First-principles data

HSE06 run on diamond-cubic Ge (Fd-3m), As on Ge's site finished: net spin moment (charge +1) = 0 μB